* cubic perovskite barium zirconate: MPB, on r2SCAN with the gap of HSE06 shortest wavelength at which a waveguide's dispersion is anomalous 587 nm